Computed values

At the r²SCAN with HSE06 band edges level, a film of largely disordered Tl₃Mo on amorphous Al₂O₃, with 4.5 O/nm² at the interface (remark: a learned potential made the glass; doubtful) shows a hole barrier of 3.645 eV.
According to r²SCAN+rVV10 with HSE06 band edges, Fm-3m CoSi2(110) on Pbcn BiVO4(010) (remark: this method failed a lab check: a barrier's change between two metals on one substrate) has a hole barrier of 2.92 eV.
At the r²SCAN with HSE06 band edges level, a film of crystalline Ta₃Mo on amorphous Al₂O₃ (remark: a learned potential made the glass; doubtful) shows a hole barrier of 4.297 eV.
At the r²SCAN with HSE06 band edges level, crystalline TaTiN2 on amorphous ZrO2 (remark: a learned potential made the glass; doubtful) shows a hole barrier of 4.275 eV.
At the r²SCAN with HSE06 band edges level, Ga3Mo on amorphous Al2O3 (remark: a learned potential made the glass; doubtful) shows a hole barrier of 4.392 eV.
At the r²SCAN with HSE06 band edges level, crystalline HfTaN2 on amorphous ZrO2 with 7 O/nm² between them (remark: a learned potential made the glass; doubtful) shows a hole barrier of 3.747 eV.
According to r²SCAN with HSE06 band edges, a film of largely disordered Ba₃Ta on amorphous HfO₂ (remark: a learned potential made the glass; doubtful) has a hole barrier of 4.669 eV.
At the r²SCAN with HSE06 band edges level, a film of crystalline TiYN₂ on amorphous HfO₂, with 7 O/nm² at the interface (remark: a learned potential made the glass; doubtful) shows a hole barrier of 4.45 eV.